At the r²SCAN+D4 level, calcium gallium oxide (CaGa₂O₄) (space group Pna2₁) shows a volume of the unit cell (Z = 8) of 720.2 Å³. According to MACE-MPA-0+D3(BJ) (machine-learned potential), ScAlO3 (space group R32) has a volume of the unit cell (hexagonal axes, 30 atoms) of 303.7 Å³. According to MACE-MPA-0+D3(BJ) (machine-learned potential), potassium sodium silver oxide (KNa₂AgO₂) (space group I4mm) has a volume of the unit cell of 218.7 Å³ and a number of formula units Z of 2. At the SevenNet-0 (machine-learned potential) level, MnVP2 (space group P-3m1) (remark: doubtful: it relaxed to a cell whose proportions differ from the given one's by over 8%) shows a volume of the unit cell of 49.69 Å³ and a number of atoms in the cell of 4. According to r²SCAN, the Zr-Ru-Cu compound Zr₄RuCu (space group Cmmm) has a volume of the unit cell of 230.0 Å³ and a number of atoms in the cell of 12. According to GGA-PBE, HfTe₂O₆ (space group P2₁/c) has a volume of the unit cell (18 atoms) of 389.7 Å³ and a volume per atom of 21.65 Å³. At the PET-MAD-S 1.6 (machine-learned potential) level, the W-Rh-Al compound WRh₂Al (space group P4/mmm) shows a volume of the unit cell (Z = 1) of 55.79 Å³. According to HSE06, SnMnAgTlBr₆ (space group R3) has a volume of the unit cell (hexagonal axes, Z = 3) of 957.0 Å³. According to rev-vdW-DF2, the Ti-Cu-Sn compound TiCu₂Sn (space group P4/mmm) has a volume of the unit cell (Z = 1) of 63.43 Å³. At the GGA-PBEsol level, Mn3Co4Ge (space group Cmcm) (remark: doubtful: it relaxed to a cell whose proportions differ from the given one's by over 8%) shows a volume of the unit cell of 358.7 Å³ and a number of atoms in the cell of 32. At the PET-OMat-S (machine-learned potential) level, chromium nickel phosphide (Cr₃NiP₄) (space group Cc) shows a volume of the unit cell (32 atoms) of 395.4 Å³. At the r²SCAN level, HfScNbB6 (space group P-6m2) shows a volume of the unit cell of 86.45 Å³ and a number of atoms in the cell of 9.